Calculated properties

r²SCAN run on La2Co12As7 in P-6 finished: cell volume V (Z = 1) = 294.4 Å³, volume per atom = 14.02 Å³
HSE run on SrO3 in Aea2 finished: cell volume V = 231.8 Å³, number of atoms in the cell = 16
PET-OMAD-S (machine-learned potential) run on BaCaCu2Ag2 in P-3m1 finished: cell volume V = 138.4 Å³, number of atoms in the cell = 6
EAM (force field) run on hcp W finished: cell volume V (2 atoms) = 28.91 Å³